FeMn2TaC (P4/mmm) / r²SCAN with spin–orbit coupling / spin magnetisation: 0.07 T
Ni2Pt3Ag (P-3m1) / r²SCAN with spin–orbit coupling / spin magnetisation: 0.33 T
NiCaAs (P6_3/mmc) / r²SCAN with spin–orbit coupling / spin magnetisation: 0.08 T
CuCoMnSe3 (P21/m) / r²SCAN with spin–orbit coupling / spin magnetisation: 0.13 T
Ga2CoSe4 (P-3m1) / r²SCAN with spin–orbit coupling / spin magnetisation: 0.08 T
Fe3CoPd4 (C2/m) / r²SCAN with spin–orbit coupling / spin magnetisation: 1.39 T
Pt2Ni2V (C2/m) / r²SCAN with spin–orbit coupling / spin magnetisation: 0.14 T
Co2Ga3 (P-3m1) / r²SCAN with spin–orbit coupling / spin magnetisation: 0.21 T